Ba₄Nb₉HO₁₆ (P4/nmm) / DFT (r2SCAN) / conventional cell volume (60 atoms): 807.0 Å³ / volume per atom: 13.45 Å³